Simulation summary

When SrNiF₄ (P2₁/c) is calculated with r2SCAN+U, the V_zz at the Sr nucleus is 6.44 ×10²¹ V/m², the EFG asymmetry (Sr) is 0.58, the Sr NQCC (absolute value) is 47.5 MHz, the highest ν_NQR(Sr) is 7.69 MHz, the V_zz at the Ni nucleus is 1.58 ×10²¹ V/m² and the EFG asymmetry (Ni) is 0.20.
When KTl₂UCl₆ (C2/m) is calculated with r2SCAN+U, the V_zz at the K nucleus is -0.87 ×10²¹ V/m², the EFG asymmetry (K) is 0.34, the K NQCC (absolute value) is 1.27 MHz, the highest ν_NQR(K) is 0.647 MHz, the V_zz at the Tl nucleus is -4.33 ×10²¹ V/m² and the EFG asymmetry (Tl) is 0.73.
When K2CeI4Br2 (C2/m) is calculated with r2SCAN+rVV10, the V_zz at the K nucleus is -1.04 ×10²¹ V/m², the EFG asymmetry (K) is 0.14, the K NQCC (absolute value) is 1.52 MHz, the highest ν_NQR(K) is 0.762 MHz, the V_zz at the Ce nucleus is -6.03 ×10²¹ V/m² and the EFG asymmetry (Ce) is 0.39.
We ran r2SCAN+rVV10 on K₂HfBr₂Cl₄ (C2/m) and found that its V_zz at the Cl nucleus is 4.73 ×10²¹ V/m², its EFG asymmetry (Cl) is 0.04, its Cl NQCC (absolute value) is 9.34 MHz and its highest ν_NQR(Cl) is 4.67 MHz.
We ran DFT (r2SCAN) on Ca₂Rh₃Bi (R3̄m) and found that its V_zz at the Ca nucleus is -0.72 ×10²¹ V/m², its EFG asymmetry (Ca) is 0.00, its Ca NQCC (absolute value) is 0.712 MHz, its highest ν_NQR(Ca) is 0.152 MHz, its V_zz at the Rh nucleus is -4.90 ×10²¹ V/m² and its EFG asymmetry (Rh) is 0.22.
When BiZnF₅ (P2₁/c) is calculated with DFT (r2SCAN), the V_zz at the Bi nucleus is -20.5 ×10²¹ V/m², the EFG asymmetry (Bi) is 0.60, the Bi NQCC (absolute value) is 209 MHz, the highest ν_NQR(Bi) is 33.8 MHz, the V_zz at the Zn nucleus is 4.46 ×10²¹ V/m² and the EFG asymmetry (Zn) is 0.50.
We ran r2SCAN+rVV10 on C₁₈H₃₂CdN₆O₈ (C2) and found that its V_zz at the Cd nucleus is -9.85 ×10²¹ V/m² and its EFG asymmetry (Cd) is 0.50.
When LiUBr₅ (C2/c) is calculated with r2SCAN+U, the V_zz at the Li nucleus is -0.019 ×10²¹ V/m², the EFG asymmetry (Li) is 0.39, the Li NQCC (absolute value) is 0.019 MHz and the highest ν_NQR(Li) is 0.010 MHz.
We ran DFT (r2SCAN) on Li₈InO₆ (R3̄) and found that its V_zz at the In nucleus is -1.87 ×10²¹ V/m², its EFG asymmetry (In) is 0.00, its In NQCC (absolute value) is 35.0 MHz, its highest ν_NQR(In) is 5.83 MHz, its V_zz at the O nucleus is 5.62 ×10²¹ V/m² and its EFG asymmetry (O) is 0.21.
When Ca₄Pd₂Ga₃ (C2/m) is calculated with DFT (r2SCAN), the V_zz at the Pd nucleus is 6.47 ×10²¹ V/m², the EFG asymmetry (Pd) is 0.56, the Pd NQCC (absolute value) is 103 MHz and the highest ν_NQR(Pd) is 29.4 MHz.
When MnFeSi (P6̄2m) is calculated with DFT (r2SCAN), the V_zz at the Mn nucleus is 3.15 ×10²¹ V/m², the EFG asymmetry (Mn) is 0.52, the Mn NQCC (absolute value) is 25.1 MHz, the highest ν_NQR(Mn) is 7.19 MHz, the V_zz at the Fe nucleus is 1.85 ×10²¹ V/m² and the EFG asymmetry (Fe) is 0.64.
When Sr2Ca2Ni3C5 (C2/m) is calculated with DFT (r2SCAN), the V_zz at the Sr nucleus is -5.76 ×10²¹ V/m², the EFG asymmetry (Sr) is 0.99, the Sr NQCC (absolute value) is 42.5 MHz, the highest ν_NQR(Sr) is 6.49 MHz, the V_zz at the Ca nucleus is -3.83 ×10²¹ V/m² and the EFG asymmetry (Ca) is 0.57.
When Rb₂BiPaO₆ (Fm3̄m) is calculated with DFT (r2SCAN), the V_zz at the Rb nucleus is 0.00 ×10²¹ V/m², the V_zz at the Bi nucleus is 0.00 ×10²¹ V/m², the V_zz at the Pa nucleus is 0.00 ×10²¹ V/m², the V_zz at the O nucleus is 10.1 ×10²¹ V/m², the EFG asymmetry (O) is 0.00 and the O NQCC (absolute value) is 6.25 MHz.
We ran DFT (r2SCAN) on Mg4Pt2AlSi (P-6m2) and found that its V_zz at the Al nucleus is 5.95 ×10²¹ V/m², its EFG asymmetry (Al) is 0.00, its Al NQCC (absolute value) is 21.1 MHz, its highest ν_NQR(Al) is 6.33 MHz, its V_zz at the Si nucleus is 5.30 ×10²¹ V/m² and its EFG asymmetry (Si) is 0.00.
When HgTl₄OSe (P2₁/m) is calculated with r2SCAN+rVV10, the V_zz at the O nucleus is 1.35 ×10²¹ V/m², the EFG asymmetry (O) is 0.96, the O NQCC (absolute value) is 0.833 MHz, the highest ν_NQR(O) is 0.222 MHz, the V_zz at the Se nucleus is 3.35 ×10²¹ V/m² and the EFG asymmetry (Se) is 0.79.
When Mg5NiAg4 (P4/mmm) is calculated with DFT (r2SCAN), the V_zz at the Ni nucleus is -0.02 ×10²¹ V/m².
When Y₃RhIr₂Zn₂In (Amm2) is calculated with DFT (r2SCAN), the V_zz at the In nucleus is -3.53 ×10²¹ V/m², the EFG asymmetry (In) is 0.22, the In NQCC (absolute value) is 65.8 MHz and the highest ν_NQR(In) is 10.9 MHz.
We ran DFT (r2SCAN) on BaRhSn (P4/nmm) and found that its V_zz at the Ba nucleus is -1.37 ×10²¹ V/m², its EFG asymmetry (Ba) is 0.00, its Ba NQCC (absolute value) is 7.80 MHz, its highest ν_NQR(Ba) is 3.90 MHz, its V_zz at the Rh nucleus is -3.04 ×10²¹ V/m² and its EFG asymmetry (Rh) is 0.00.
We ran DFT (r2SCAN) on Na2ZnCl2F2 (C2/m) and found that its V_zz at the Na nucleus is 0.72 ×10²¹ V/m², its EFG asymmetry (Na) is 0.22, its Na NQCC (absolute value) is 1.82 MHz, its highest ν_NQR(Na) is 0.919 MHz, its V_zz at the Zn nucleus is -8.22 ×10²¹ V/m² and its EFG asymmetry (Zn) is 0.04.
When La2GaTe (P4/mmm) is calculated with r2SCAN+rVV10, the V_zz at the Ga nucleus is -2.84 ×10²¹ V/m², the EFG asymmetry (Ga) is 0.00, the Ga NQCC (absolute value) is 11.8 MHz, the highest ν_NQR(Ga) is 5.88 MHz, the V_zz at the Te nucleus is -3.09 ×10²¹ V/m² and the EFG asymmetry (Te) is 0.00.
We ran DFT (r2SCAN) on Ca2Au3Al4Ge2 (Cmmm) and found that its V_zz at the Ca nucleus is 1.08 ×10²¹ V/m², its EFG asymmetry (Ca) is 0.59, its Ca NQCC (absolute value) is 1.07 MHz, its highest ν_NQR(Ca) is 0.221 MHz and its V_zz at the Ge nucleus is 7.12 ×10²¹ V/m².
We ran DFT (r2SCAN) on MoNiPd (Imm2) and found that its V_zz at the Mo nucleus is 1.65 ×10²¹ V/m², its EFG asymmetry (Mo) is 0.42, its Mo NQCC (absolute value) is 0.876 MHz, its highest ν_NQR(Mo) is 0.255 MHz, its V_zz at the Ni nucleus is -2.66 ×10²¹ V/m² and its EFG asymmetry (Ni) is 0.78.
We ran r2SCAN+rVV10 on Ga₂GeAt₆ (R3) and found that its V_zz at the Ge nucleus is -0.141 ×10²¹ V/m², its EFG asymmetry (Ge) is 0.00, its Ge NQCC (absolute value) is 0.666 MHz and its highest ν_NQR(Ge) is 0.111 MHz.
We ran DFT (r2SCAN) on Mn₄Co₈GaSi₃ (R3̄m) and found that its V_zz at the Ga nucleus is 0.70 ×10²¹ V/m², its EFG asymmetry (Ga) is 0.00, its Ga NQCC (absolute value) is 2.90 MHz and its highest ν_NQR(Ga) is 1.45 MHz.